With r2SCAN+rVV10, we obtain for LaPd₂Pb (space group Pmma) a unit-cell volume (8 atoms) of 181.8 Å³ and a volume per atom of 22.73 Å³.
Calculations on CsFe2O3(OH) (space group Ama2) with GGA-PBE yield a volume of the conventional unit cell (Z = 4) of 520.0 Å³.
With r2SCAN+rVV10, we obtain for Rb₂IrInH₆ (space group Fm-3m) a unit cell volume of 578.8 Å³, a number of atoms in the cell of 40 and a volume per atom of 14.47 Å³.
Calculations on BaIn₂H₂ (space group P-3m1) with mBEEF yield a volume of the conventional unit cell (5 atoms) of 109.7 Å³.